DFT results

With r2SCAN meta-GGA, we obtain for YSc$_3$Fe$_8$ [R3m] a field gradient Vzz (Y) of -1.28 ×10²¹ V/m² and a field gradient's asymmetry (Y) of 0.00. With r2SCAN meta-GGA, we obtain for MnNi$_6$Pt$_5$ [Cmmm] a field gradient Vzz (Mn) of 2.48 ×10²¹ V/m², a field gradient's asymmetry (Mn) of 0.27, a quadrupole coupling size (Mn) of 19.8 MHz and a highest NQR line (Mn) of 5.86 MHz. Calculations on Ca(SH)Br [P6$_3$mc] with r2SCAN+rVV10 yield a field gradient Vzz (Br) of -4.32 ×10²¹ V/m², a field gradient's asymmetry (Br) of 0.00, a quadrupole coupling size (Br) of 32.2 MHz and a highest NQR line (Br) of 16.1 MHz. With r2SCAN meta-GGA, we obtain for LiAgTcF$_6$ [P-31c] a field gradient Vzz (Li) of -0.027 ×10²¹ V/m², a field gradient's asymmetry (Li) of 0.00, a quadrupole coupling size (Li) of 0.026 MHz, a highest NQR line (Li) of 0.013 MHz, a field gradient Vzz (Ag) of -2.17 ×10²¹ V/m² and a field gradient's asymmetry (Ag) of 0.00. Calculations on Pd$_4$AuBi [C2/m] with r2SCAN meta-GGA yield a field gradient Vzz (Bi) of 27.2 ×10²¹ V/m², a field gradient's asymmetry (Bi) of 0.18, a quadrupole coupling size (Bi) of 277 MHz and a highest NQR line (Bi) of 46.1 MHz. With r2SCAN+rVV10, we obtain for RbAg$_2$PSe$_4$ [I-42m] a field gradient Vzz (P) of 0.56 ×10²¹ V/m², a field gradient's asymmetry (P) of 0.00, a field gradient Vzz (Se) of 45.0 ×10²¹ V/m² and a field gradient's asymmetry (Se) of 0.53. Calculations on NbMo$_2$Te$_6$ [C2/m] with r2SCAN+rVV10 yield a field gradient Vzz (Nb) of -8.34 ×10²¹ V/m², a field gradient's asymmetry (Nb) of 0.78, a quadrupole coupling size (Nb) of 64.6 MHz, a highest NQR line (Nb) of 10.2 MHz, a field gradient Vzz (Mo) of -7.16 ×10²¹ V/m² and a field gradient's asymmetry (Mo) of 0.15. Calculations on CeCu2P2 [P-3m1] with r2SCAN meta-GGA yield a field gradient Vzz (Cu) of 1.22 ×10²¹ V/m², a field gradient's asymmetry (Cu) of 0.00, a quadrupole coupling size (Cu) of 6.49 MHz, a highest NQR line (Cu) of 3.25 MHz, a field gradient Vzz (P) of 0.173 ×10²¹ V/m² and a field gradient's asymmetry (P) of 0.00. With r2SCAN+rVV10, we obtain for NaTlBeF$_4$ [P2$_1$/m] a field gradient Vzz (Be) of 0.118 ×10²¹ V/m², a field gradient's asymmetry (Be) of 0.60, a quadrupole coupling size (Be) of 0.152 MHz and a highest NQR line (Be) of 0.080 MHz. Calculations on CsSn$_2$VF$_8$ [P-1] with r2SCAN+U yield a field gradient Vzz (Cs) of 14.3 ×10²¹ V/m², a field gradient's asymmetry (Cs) of 0.83, a quadrupole coupling size (Cs) of 1.19 MHz, a highest NQR line (Cs) of 0.236 MHz, a field gradient Vzz (Sn) of -24.1 ×10²¹ V/m² and a field gradient's asymmetry (Sn) of 0.38. Calculations on LuNiAl$_4$ [Cmcm] with r2SCAN meta-GGA yield a field gradient Vzz (Lu) of 12.8 ×10²¹ V/m², a field gradient's asymmetry (Lu) of 0.20, a quadrupole coupling size (Lu) of 1078 MHz, a highest NQR line (Lu) of 230 MHz, a field gradient Vzz (Ni) of -2.05 ×10²¹ V/m² and a field gradient's asymmetry (Ni) of 0.89. Calculations on HfTi4In5 [P4/mmm] with r2SCAN meta-GGA yield a field gradient Vzz (Hf) of 15.7 ×10²¹ V/m², a field gradient's asymmetry (Hf) of 0.09, a quadrupole coupling size (Hf) of 1280 MHz and a highest NQR line (Hf) of 274 MHz. With r2SCAN+rVV10, we obtain for Y$_6$FeBr$_{10}$ [P-1] a field gradient Vzz (Fe) of -10.4 ×10²¹ V/m² and a field gradient's asymmetry (Fe) of 0.12. Calculations on Sc$_4$O$_5$ [I4/m] with r2SCAN meta-GGA yield a field gradient Vzz (Sc) of -1.20 ×10²¹ V/m², a field gradient's asymmetry (Sc) of 0.82, a quadrupole coupling size (Sc) of 6.40 MHz and a highest NQR line (Sc) of 1.27 MHz. With r2SCAN meta-GGA, we obtain for BaNiPdGe$_2$ [I-4m2] a field gradient Vzz (Ba) of -7.89 ×10²¹ V/m², a field gradient's asymmetry (Ba) of 0.00, a quadrupole coupling size (Ba) of 45.0 MHz, a highest NQR line (Ba) of 22.5 MHz, a field gradient Vzz (Pd) of 4.84 ×10²¹ V/m² and a field gradient's asymmetry (Pd) of 0.00. Calculations on PdCu$_2$Au$_2$ [Cmc2$_1$] with r2SCAN meta-GGA yield a field gradient Vzz (Pd) of -1.42 ×10²¹ V/m², a field gradient's asymmetry (Pd) of 0.63, a quadrupole coupling size (Pd) of 22.7 MHz and a highest NQR line (Pd) of 6.39 MHz. With r2SCAN+rVV10, we obtain for Fr3H2F [Immm] a field gradient Vzz (H) of -0.008 ×10²¹ V/m², a field gradient's asymmetry (H) of 0.57, a quadrupole coupling size (H) of 0.0005 MHz, a highest NQR line (H) of 0.0005 MHz, a field gradient Vzz (F) of 0.42 ×10²¹ V/m² and a field gradient's asymmetry (F) of 0.19. Calculations on Rb$_2$IrBrCl$_5$ [I4mm] with r2SCAN+rVV10 yield a field gradient Vzz (Rb) of -0.22 ×10²¹ V/m², a field gradient's asymmetry (Rb) of 0.55, a quadrupole coupling size (Rb) of 0.712 MHz, a highest NQR line (Rb) of 0.374 MHz, a field gradient Vzz (Br) of 42.6 ×10²¹ V/m² and a field gradient's asymmetry (Br) of 0.00. With r2SCAN+rVV10, we obtain for Ag$_2$MgGaTe$_4$ [I-4] a field gradient Vzz (Mg) of -0.21 ×10²¹ V/m², a field gradient's asymmetry (Mg) of 0.00, a quadrupole coupling size (Mg) of 0.995 MHz, a highest NQR line (Mg) of 0.298 MHz, a field gradient Vzz (Ga) of -0.02 ×10²¹ V/m² and a field gradient Vzz (Te) of 24.0 ×10²¹ V/m². With r2SCAN meta-GGA, we obtain for Ti$_2$CoPd [P4/mmm] a field gradient Vzz (Ti) of 0.25 ×10²¹ V/m², a field gradient's asymmetry (Ti) of 0.00, a quadrupole coupling size (Ti) of 1.47 MHz, a highest NQR line (Ti) of 0.314 MHz, a field gradient Vzz (Co) of 0.74 ×10²¹ V/m² and a field gradient's asymmetry (Co) of 0.00. With r2SCAN meta-GGA, we obtain for YCuGa$_3$ [I4mm] a field gradient Vzz (Y) of 4.58 ×10²¹ V/m², a field gradient's asymmetry (Y) of 0.00, a field gradient Vzz (Cu) of -1.29 ×10²¹ V/m², a field gradient's asymmetry (Cu) of 0.00, a quadrupole coupling size (Cu) of 6.89 MHz and a highest NQR line (Cu) of 3.44 MHz. Calculations on Y$_3$RuGa$_3$Si$_2$ [P-62m] with r2SCAN meta-GGA yield a field gradient Vzz (Y) of 2.46 ×10²¹ V/m², a field gradient's asymmetry (Y) of 0.24, a field gradient Vzz (Ru) of 2.67 ×10²¹ V/m², a field gradient's asymmetry (Ru) of 0.00, a quadrupole coupling size (Ru) of 29.7 MHz and a highest NQR line (Ru) of 8.92 MHz. With r2SCAN meta-GGA, we obtain for Mg$_2$NbN$_3$ [C2/c] a field gradient Vzz (Mg) of -0.39 ×10²¹ V/m², a field gradient's asymmetry (Mg) of 0.96, a quadrupole coupling size (Mg) of 1.88 MHz, a highest NQR line (Mg) of 0.500 MHz, a field gradient Vzz (Nb) of 0.99 ×10²¹ V/m² and a field gradient's asymmetry (Nb) of 0.66. With r2SCAN meta-GGA, we obtain for SrMgCu$_2$H$_6$ [C2/c] a field gradient Vzz (Sr) of 3.60 ×10²¹ V/m², a field gradient's asymmetry (Sr) of 0.25, a quadrupole coupling size (Sr) of 26.5 MHz, a highest NQR line (Sr) of 4.40 MHz, a field gradient Vzz (Mg) of -1.55 ×10²¹ V/m² and a field gradient's asymmetry (Mg) of 0.39.